HSE06 with spin–orbit coupling predicts that hole carriers in In1 Rh3 Se2 Sn1 (#166) has a max. power factor/τ (T = 300 K) of 2.8 ×10¹⁰ W/(m K² s), a max. power factor/τ (T = 600 K) of 9.4 ×10¹⁰ W/(m K² s) and a max. power factor/τ (T = 900 K) of 15 ×10¹⁰ W/(m K² s).